Formula; Space group; Functional; Remark; Net magnetic moment [μB per formula unit]
BaAu11Zn; C2/m; r2SCAN meta-GGA; -; 0.00
CHB; P4/nmm; r²SCAN+rVV10; -; 0.00
H6 La1 Os1; R-3m; DFT (PBEsol); -; 0.78
Fe3 Ge1 O4; I-42m; DFT (PBEsol); not the ground state; 12.0
Cs1 I1; P-6m2; DFT (PBE); -; 0.00
As1 Rb3 Te3; P-1; r²SCAN+rVV10; -; 0.00
Al15 Lu17 O48; P-1; r2SCAN meta-GGA; -; 0.00
Al6 Cr1 Ti1; P4/mmm; DFT (PBEsol); -; 1.40